Q: What does PBEsol+DMFT at 600 K give for Ba4FeO5 (Pmmm, orthorhombic) (double counting: following, kelvin: 600)?
A: The share of the density of states projected onto magnetic ions at the poorer gap edge in dynamical mean-field theory (0 if there is no gap or a wide band sets it) is 41 %.

Q: What does r²SCAN with independent particles and r²SCAN's gap, where absorption reaches 1 per μm give for TlAu(CN)4 (C2/m, monoclinic) (gap: own, wavelength: 589, thickness: 500) (remark: by direct transitions alone, 0.20 eV above the indirect gap)?
A: The threshold energy hν for an absorption coefficient of 1 per micron is 4.52 eV.

Task: estimate the r²SCAN+U result for Ni7FeO8 (Fm-3m).
Answer: crystal density 6.65 g/cm³ and energy above the convex hull of competing phases 24 meV atom⁻¹

Task: estimate the HSE06@PBE result for ordered Si0.5Sn0.5(10-10) surface (P63mc, hexagonal) (7.3 Å film, hydrogen-capped).
Answer: surface ionization energy 4.9 eV